Formula & Space group & Theory & Result \\
\hline
Ba4NiBiO8 & Cmmm & DFT (PBEsol) & volume of the conventional unit cell (Z = 2) 438.2 Å³ \\
Cu4Zn2ZrGeS8 & Amm2 & DFT (PBE) & unit-cell volume (32 atoms) 635.4 Å³ \\
Bi2Os2O7 pyrochlore & - & DFT (PBEsol) & unit cell volume 1106 Å³; number of formula units Z 8; volume per atom 12.57 Å³ \\
copper metavanadate & P-1 & DFT (PBEsol) & unit cell volume (Z = 1) 113.9 Å³ \\
LuBrI2 & P2_1/m & vdW-DF2 & unit cell volume 318.1 Å³; number of atoms in the cell 8 \\
scandium niobate & P-4m2 & PET-OMat-S (machine-learned potential) & unit cell volume 65.86 Å³; number of atoms in the cell 6 \\
TaCoB & Pnma & DFT (r2SCAN) & conventional cell volume 129.1 Å³; number of atoms in the cell 12; volume per atom 10.76 Å³ \\
Zn4InGaMg2 & P-1 & hybrid DFT (HSE06) & unit cell volume 147.7 Å³; number of formula units Z 1 \\
Ta6PdSb & Pm-3 & DFT (r2SCAN) & volume of the unit cell (8 atoms) 142.8 Å³; volume per atom 17.85 Å³ \\
SiBr3F & Pnma & DFT (r2SCAN) & unit cell volume (20 atoms) 667.4 Å³ \\
Zr3SnO8 & P-43m & DFT (r2SCAN) & unit cell volume 135.1 Å³; number of atoms in the cell 12 \\
Li4BN2(N3) & Cmmm & hybrid DFT (HSE06) & unit cell volume 249.4 Å³; number of atoms in the cell 20; volume per atom 12.47 Å³ \\
Ruddlesden–Popper Ba3Zr2O7 & - & optB88-vdW & unit cell volume (Z = 2) 388.0 Å³ \\
InAlP2 & P-4m2 & PET-OMat-S (machine-learned potential) & volume of the unit cell 93.73 Å³; number of atoms in the cell 4 \\
TaMoCo6 & P-6m2 & EAM (force field) & unit-cell volume 96.96 Å³; number of atoms in the cell 8; volume per atom 12.12 Å³ \\
ZrPtS4 & P3m1 & MACE-MPA-0+D3(BJ) (machine-learned potential) & volume of the conventional unit cell 123.5 Å³; number of formula units Z 1; volume per atom 20.58 Å³ \\
K3NaCrCl6 & R-3m & DFT (PBEsol) & cell volume (hexagonal axes, Z = 3) 931.1 Å³; volume per atom 28.22 Å³ \\
LuIn3 & Pm-3m & DFT (PBEsol) & volume of the conventional unit cell 92.60 Å³; number of atoms in the cell 4 \\
Ta4Ni3IrPt4 & Pm & DFT (r2SCAN) & unit cell volume 179.4 Å³; number of formula units Z 1 \\
Li2CoGeS4 & Pc & DFT (r2SCAN) & volume of the unit cell 317.3 Å³; number of atoms in the cell 16 \\
InSi2TaO8 & I-4m2 & MACE-MPA-0 (machine-learned potential) & unit cell volume 263.5 Å³; number of formula units Z 2; volume per atom 10.98 Å³ \\
Y5Ge4Se14 & C2/m & DFT (r2SCAN) & unit cell volume (46 atoms) 1333 Å³; volume per atom 28.97 Å³ \\
Tl2InSbSe4 & R-3m & DFT (r2SCAN) & unit cell volume (hexagonal axes, Z = 3) 673.0 Å³ \\
Sr2MoWO6 & P-1 & HISS & conventional cell volume (10 atoms) 124.8 Å³ \\